Computed values

Calculations on Cs2Li2RhO4 (Immm) (+1% biaxial strain in the (001) plane) with r2SCAN meta-GGA yield a largest spin moment on one atom of 0.584 μB, an energy relative to the unstrained cell of 1.200 meV/atom and a mean in-plane stress, positive in tension of 1.448 GPa. Calculations on PdCuP2O7 (C2) with HSE06 hybrid DFT (remark: not the ground state) yield a largest spin moment on one atom of 0.807 μB. With r2SCAN+SOC, we obtain for Cs2MoOF5 (I4mm) a largest spin moment on one atom of 0.892 μB and a largest orbital moment on one atom, in size of 0.047 μB. Calculations on a silicon-for-aluminum substitution (site 3 of 4) in NiCu3Al2 (P3m1) (25% Si) with PBEsol+SOC yield a largest spin moment on one atom of 0.279 μB and a largest orbital moment on one atom, in size of 0.037 μB. With PBEsol0, we obtain for K2Mn2STeSe (Cm) a largest spin moment on one atom of 4.459 μB. With PBEsol+SOC, we obtain for natrochalcite-type RbH3Cu2S2O10 (remark: not the ground state) a largest spin moment on one atom of 0.633 μB and a largest orbital moment on one atom, in size of 0.073 μB. Calculations on Ag2FeCuP2O8 (P-4) (-1.5% uniaxial strain along [001]) with r2SCAN+rVV10 yield a largest spin moment on one atom of 3.618 μB. With HSE06 hybrid DFT, we obtain for MnRhCl6 (C2) (spins up-up-down) a largest spin moment on one atom of 3.909 μB and an energy relative to the parallel start of 0.552 meV per Mn atom. With HSE06 hybrid DFT, we obtain for HfCrRuAl (F-43m) (+2.4% biaxial strain in the (111) plane, other dimensions held) a largest spin moment on one atom of 3.464 μB. With HSE06 hybrid DFT, we obtain for Ca2MnBiO6 (C2/m) (-0.8% uniaxial strain along [010]) a largest spin moment on one atom of 3.162 μB. With HSE06+D3(BJ), we obtain for VBr2I (Ama2) (spins 90° spiral) a largest spin moment on one atom of 1.904 μB. With GGA-PBEsol, we obtain for Rb3ErV2O8 (P-3m1) (-1.2% biaxial strain in the (11-20) plane) (remark: not the ground state) a largest spin moment on one atom of 2.876 μB, an energy relative to the unstrained cell of 1.553 meV/atom and a mean in-plane stress, positive in tension of -1.306 GPa. With HLE16, we obtain for MgMoF6 (C2/m) a largest spin moment on one atom of 1.972 μB. Calculations on Ta2VO6 (C2/m) with rSCAN yield a largest spin moment on one atom of 2.647 μB. With r2SCAN+D3(BJ), we obtain for Fr2RhF5 (P4/mmm) (-3% biaxial strain in the (001) plane, other dimensions held) a largest spin moment on one atom of 0.000 μB, an energy relative to the unstrained cell of 6.516 meV/atom and a mean in-plane stress, positive in tension of -1.628 GPa. With HSE06 hybrid DFT, we obtain for CrPTe3 (C2/m) a largest spin moment on one atom of 3.280 μB. Calculations on Li3CeSb2 (P-3m1) with r2SCAN meta-GGA yield a largest spin moment on one atom of 1.013 μB and a median energy of the optical transitions of 2.879 eV. Calculations on Sr2MnSnO6 (I4/m) (+2.4% biaxial strain in the (001) plane) with WC yield a largest spin moment on one atom of 2.645 μB. Calculations on K2VBr3F (Immm) (on the lattice of K2VCl3F) with r2SCAN meta-GGA yield a largest spin moment on one atom of 2.349 μB. With r2SCAN meta-GGA, we obtain for Cu2CrGaO4 (P-3m1) (spins parallel) a largest spin moment on one atom of 2.894 μB. Calculations on Ba3Co2O6 (I4/mmm) with r2SCAN meta-GGA yield a largest spin moment on one atom of 2.750 μB. With GGA-PBEsol, we obtain for the WVO4 (110) surface (I4_1md) (4.7 Å film) a largest spin moment on one atom of 0.983 μB. Calculations on VMo2Se4Te2 (P3m1) with r2SCAN+rVV10 yield a largest spin moment on one atom of 1.198 μB. Calculations on RbNiPF6 (P3) with DFT-LDA yield a largest spin moment on one atom of 1.575 μB. Calculations on NaMoTl2F6 (Fm-3m) (+2% biaxial strain in the (111) plane) with DD-r2SCANH yield a largest spin moment on one atom of 2.026 μB. Calculations on VAu3 (P6_3/mmc) with DFT-LDA yield a largest spin moment on one atom of 2.190 μB. With vdW-DF-C09, we obtain for LiRuF6 (P312) (+3% biaxial strain in the (11-20) plane, other dimensions held) a largest spin moment on one atom of 1.967 μB, an energy relative to the unstrained cell of 5.062 meV/atom and a mean in-plane stress, positive in tension of 2.081 GPa. Calculations on Zn5NiO6 (C2/m) (+1.5% shear strain between [100] and [010]) with HSE06 hybrid DFT yield a largest spin moment on one atom of 1.733 μB, an energy relative to the unstrained cell of 0.575 meV/atom and a shear stress of 1.273 GPa. With HISS, we obtain for Mo2VO6 (P4_2/mnm) a largest spin moment on one atom of 1.548 μB. With HSE06 hybrid DFT, we obtain for Cr2AsTe6 (P-31m) a largest spin moment on one atom of 3.074 μB. Calculations on NaScMnCl6 (P312) with TASK yield a largest spin moment on one atom of 4.635 μB.